Q: What does PBEsol+DMFT give for orthorhombic Ag7Ni in Fmmm?
A: The γel is 11.200 mJ/(mol K²).

Task: estimate the r2SCAN+rVV10 result for glassy Hf0.64Sr0.22Sc0.14O1.286N0.282 (remark: a learned potential made the glass).
Answer: vibrational entropy S_vib at room temperature 2.65 k_B per atom and energy of zero-point motion 63.4 meV atom⁻¹

Task: estimate the PBEsol+DMFT result for the (110) surface of ScNi in Pm-3m (4.4 Å film).
Answer: γel 3.540 mJ/(mol K²)

Task: estimate the r2SCAN result for CuAu-ordered copper aluminum disulfide (CuAlS2).
Answer: Cv(50 K) 20.4 J/(mol K), Cv(100 K) 44.8 J/(mol K), Cv(200 K) 74.4 J/(mol K), Cv(298 K) 86.4 J/(mol K), Cv(600 K) 96.0 J/(mol K) and Cv(1000 K) 98.4 J/(mol K)

Task: estimate the r2SCAN result for cubic Pd3YS4 in Pm-3n.
Answer: Cv(50 K) 56.0 J/(mol K), Cv(100 K) 112.0 J/(mol K), Cv(200 K) 164.8 J/(mol K), Cv(298 K) 182.4 J/(mol K), Cv(600 K) 195.2 J/(mol K) and Cv(1000 K) 197.6 J/(mol K)

Task: estimate the r2SCAN result for trigonal Zn2Cu2La3P4 in P-3m1.
Answer: E_above_hull 87 meV atom⁻¹, E_coh 4.29 eV/atom, DOS at the Fermi level 0.66 per eV per atom, bare electronic specific heat coefficient γ 17.2 mJ/(mol K²) and mass per unit volume 6.04 g cm⁻³

Task: estimate the r2SCAN result for rhombohedral K3CO3F in R-3c.
Answer: Cv(50 K) 48.0 J/(mol K), Cv(100 K) 101.6 J/(mol K), Cv(200 K) 137.6 J/(mol K), Cv(298 K) 153.6 J/(mol K), Cv(600 K) 179.2 J/(mol K) and Cv(1000 K) 190.4 J/(mol K)

Task: estimate the r2SCAN+rVV10 result for monoclinic SnIn3La2Te6 in C2/m.
Answer: E_above_hull 118 meV atom⁻¹, E_coh 3.79 eV/atom, DOS at the Fermi level 0.38 per eV per atom, bare electronic specific heat coefficient γ 10.7 mJ/(mol K²), mass per unit volume 6.08 g cm⁻³ and formation energy E_f calculated with spin–orbit coupling (SOC) -0.880 eV/atom

Q: What does r2SCAN give for tetragonal IrCo4Fe3 in P4/mmm?
A: The E_above_hull is 26 meV atom⁻¹, the E_coh is 5.14 eV/atom, the DOS at the Fermi level is 0.66 per eV per atom, the bare electronic specific heat coefficient γ is 12.48 mJ/(mol K²), the mass per unit volume is 10.44 g cm⁻³ and the formation energy E_f calculated with spin–orbit coupling (SOC) is -0.143 eV/atom.

Task: estimate the PBEsol+DMFT result for SrRhIrGe2 in I-4m2 (+1.5% biaxial strain in the (110) plane, other dimensions held).
Answer: γel 3.155 mJ/(mol K²)

Task: estimate the r2SCAN result for orthorhombic ZnAuPdMg in Pmmm.
Answer: E_above_hull 60 meV atom⁻¹, E_coh 3.22 eV/atom, DOS at the Fermi level 0.32 per eV per atom, bare electronic specific heat coefficient γ 3.00 mJ/(mol K²), mass per unit volume 10.5 g cm⁻³ and formation energy E_f calculated with spin–orbit coupling (SOC) -0.548 eV/atom

Q: What does PBEsol+DMFT give for L21 AlCo2Ti (+3.6% (001) biaxial strain, out-of-plane dimension fixed)?
A: The γel is 19.948 mJ/(mol K²).

Q: What does r2SCAN give for tetragonal ZnRh2Ta in I4/mmm?
A: The E_above_hull is 48 meV atom⁻¹, the E_coh is 5.68 eV/atom, the DOS at the Fermi level is 0.68 per eV per atom, the bare electronic specific heat coefficient γ is 6.44 mJ/(mol K²), the mass per unit volume is 12.87 g cm⁻³ and the formation energy E_f calculated with spin–orbit coupling (SOC) is -0.610 eV/atom.

Q: What does r2SCAN give for kravtsovite (Ag2PdS)?
A: The E_above_hull is 38 meV atom⁻¹, the E_coh is 3.39 eV/atom, the DOS at the Fermi level is 0.10 per eV per atom, the bare electronic specific heat coefficient γ is 0.96 mJ/(mol K²) and the mass per unit volume is 8.46 g cm⁻³.

Q: What does r2SCAN give for orthorhombic Ga3PSe3 in Pmn2_1?
A: The Cv(50 K) is 52.5 J/(mol K), the Cv(100 K) is 102.9 J/(mol K), the Cv(200 K) is 147.0 J/(mol K), the Cv(298 K) is 161.0 J/(mol K), the Cv(600 K) is 170.8 J/(mol K) and the Cv(1000 K) is 173.6 J/(mol K).

Task: estimate the r2SCAN+U, harmonic result for rhombohedral PdFeNi2O6 in R3.
Answer: ratio of upper to lower edge of the lowest phonon band gap (r2SCAN+U, 1 if no gap) 1, vibrational zero-point energy at the r2SCAN+U level 67.2 meV atom⁻¹ and vibrational entropy at 298 K (r2SCAN+U) 171 J/(mol K)

Q: What does r2SCAN+U give for CaMg6VO8 in P4/mmm?
A: The Cv(50 K) is 13 J/(mol K), the Cv(100 K) is 86 J/(mol K), the Cv(200 K) is 234 J/(mol K), the Cv(298 K) is 306 J/(mol K), the Cv(600 K) is 371 J/(mol K) and the Cv(1000 K) is 389 J/(mol K).

Q: What does r2SCAN give for TeO3 in R-3c (at 4 GPa)?
A: The softest optical mode frequency at q = 0 (negative if unstable) is 231.4 1/cm, the mean coefficient of linear thermal expansion at room temperature is 6.032 10⁻⁶/K, the α⊥c(300 K) is 6.846 10⁻⁶/K, the CTE ∥ c at room temperature is 4.405 10⁻⁶/K, the overall Grueneisen parameter (T = 300 K) is 0.877 and the Cp at room temperature is 69.56 J/(mol K).

Q: What does r2SCAN+rVV10 give for cubic Zn4Te3Se in P-43m?
A: The Cv(50 K) is 78.4 J/(mol K), the Cv(100 K) is 144.0 J/(mol K), the Cv(200 K) is 182.4 J/(mol K), the Cv(298 K) is 191.2 J/(mol K), the Cv(600 K) is 197.6 J/(mol K) and the Cv(1000 K) is 199.2 J/(mol K).

Task: estimate the a learned potential, harmonic, on a structure that the potential relaxed and DFT didn't result for rhombohedral Sn7In32TeS32 in R3.
Answer: ω_upper/ω_lower of the lowest phonon gap (MLIP, 1 if none) 1.09, ZPE (MLIP) 32.6 meV atom⁻¹ and MLIP vibrational entropy S_vib at 298 K 2556 J/(mol K)

Task: estimate the r2SCAN result for tetragonal Pt2NdGe2 in P4/nmm (remark: 4f levels left out).
Answer: E_above_hull 11 meV atom⁻¹, DOS at the Fermi level 0.49 per eV per atom, bare electronic specific heat coefficient γ 5.75 mJ/(mol K²), mass per unit volume 11.89 g cm⁻³ and formation energy E_f calculated with spin–orbit coupling (SOC) -0.970 eV/atom

Task: estimate the PET-OMAD-S (machine-learned potential) result for monoclinic lead hafnate (PbHfO3) in P2_1/m.
Answer: softest optical mode frequency at q = 0 (negative if unstable) 55.21 1/cm, mean coefficient of linear thermal expansion at room temperature 9.062 10⁻⁶/K, overall Grueneisen parameter (T = 300 K) 0.922, Cp at room temperature 102.65 J/(mol K) and entropy S at T = 298.15 K 124.30 J/(mol K)

Task: estimate the PBEsol+DMFT result for tetragonal RuMoBaAs2 in I-4m2.
Answer: γel 16.725 mJ/(mol K²)

Q: What does r2SCAN give for tetragonal Rh4ZrSc5 in P4/mmm?
A: The E_above_hull is 27 meV atom⁻¹, the E_coh is 5.60 eV/atom, the DOS at the Fermi level is 0.51 per eV per atom, the bare electronic specific heat coefficient γ is 11.9 mJ/(mol K²) and the mass per unit volume is 6.72 g cm⁻³.

Task: estimate the r2SCAN result for tetragonal Al4V5 in I4/mmm.
Answer: E_coh 4.40 eV/atom, DOS at the Fermi level 0.49 per eV per atom, bare electronic specific heat coefficient γ 10.35 mJ/(mol K²) and mass per unit volume 4.71 g cm⁻³

Q: What does a learned potential, harmonic, at constant volume, without any electrons' part, on a structure that the potential relaxed and DFT didn't give for tetragonal Al22CuFe11 in P4/mmm?
A: The harmonic phonon heat capacity at 298 K calculated with a machine-learned potential is 721 J/(mol K).

Q: What does r2SCAN give for YNi2In5 in Immm?
A: The E_above_hull is 103 meV atom⁻¹, the E_coh is 3.45 eV/atom, the DOS at the Fermi level is 0.35 per eV per atom, the bare electronic specific heat coefficient γ is 6.64 mJ/(mol K²) and the mass per unit volume is 7.82 g cm⁻³.

Q: What does r2SCAN+rVV10 give for orthorhombic GaMnSe3 in Cmc2_1?
A: The E_above_hull is 26 meV atom⁻¹, the E_coh is 3.64 eV/atom, the DOS at the Fermi level is 0.25 per eV per atom, the bare electronic specific heat coefficient γ is 2.95 mJ/(mol K²) and the mass per unit volume is 5.26 g cm⁻³.

Task: estimate the r2SCAN result for rhombohedral MoScN2 in R-3m.
Answer: E_above_hull 64 meV atom⁻¹, E_coh 6.11 eV/atom, DOS at the Fermi level 0.22 per eV per atom, bare electronic specific heat coefficient γ 2.04 mJ/(mol K²) and mass per unit volume 6.65 g cm⁻³

Task: estimate the r2SCAN result for Ta3P6TeO24 in R3.
Answer: Cv(50 K) 109 J/(mol K), Cv(100 K) 245 J/(mol K), Cv(200 K) 439 J/(mol K), Cv(298 K) 558 J/(mol K), Cv(600 K) 734 J/(mol K) and Cv(1000 K) 802 J/(mol K)

Q: What does r2SCAN give for monoclinic Sn2Au3Ca in C2/m?
A: The E_above_hull is 24 meV atom⁻¹, the E_coh is 3.59 eV/atom, the DOS at the Fermi level is 0.31 per eV per atom, the bare electronic specific heat coefficient γ is 4.38 mJ/(mol K²), the mass per unit volume is 10.87 g cm⁻³ and the formation energy E_f calculated with spin–orbit coupling (SOC) is -0.445 eV/atom.

Q: What does r2SCAN give for tetragonal NiCeB4 in I4/mmm?
A: The E_above_hull is 0.0 meV atom⁻¹, the E_coh is 6.18 eV/atom, the DOS at the Fermi level is 0.69 per eV per atom, the bare electronic specific heat coefficient γ is 9.78 mJ/(mol K²) and the mass per unit volume is 6.50 g cm⁻³.